Simulation summary

crystal & space group & functional & computed Eg^dir [eV] \\
\hline
tetragonal CaCu₂O₂ & I4₁/amd, no. 141 & r²SCAN & 1.70 \\